First-principles data

According to r2SCAN+rVV10, amorphous boron-carbon-nitrogen-hydrogen (18 at.% B, 60 at.% C, 17 at.% N and 5 at.% H, mass density 2.844 g cm⁻³) (remark: a learned potential made the glass) has an elastic modulus of 443 GPa, a mean coordination number (MCN) of 3.42, an average bond distance of 1.493 Å, a formation energy per atom of 0.214 eV atom⁻¹ and a pressure (−Tr(σ)/3) of 16 GPa. At the r2SCAN+rVV10 level, a-Si-N (35 at.% N, balance Si, mass density 2.564 g cm⁻³) (remark: a learned potential made the glass) shows an elastic modulus of 163.578 GPa, a mean coordination number (MCN) of 3.637, an average bond distance of 2.017 Å, a formation energy per atom of -0.490 eV atom⁻¹ and a pressure (−Tr(σ)/3) of -2.502 GPa.